* stannite Ag2CdSnS4, H interstitial: r2SCAN+rVV10 with HSE06 band edges ε(-/+) − E_v 1.17 eV, E_c − ε(-/+) 0.14 eV
* scheelite-type lutetium vanadate, Lu self-interstitial: r2SCAN with HSE06 band edges ε(2+/3+) − E_v 2.57 eV, E_c − ε(2+/3+) 1.60 eV, ε(0/+) − E_v 3.29 eV, E_c − ε(0/+) 0.88 eV
* α-aluminum(III) oxide, complex of a Zr-for-Al substitution and a Hf-for-Al substitution: PBE0 (remark: some electrons of Hf_Al–Zr_Al(-3) may be the host's own) ε(3-/2-) − E_v 8.39 eV
* Ruddlesden-Popper SrLa2Al2O7, Zr-for-La substitution: DD-RSH-CAM (remark: further charges may be stable) ε(0/+) − E_v 5.49 eV, E_c − ε(0/+) 0.14 eV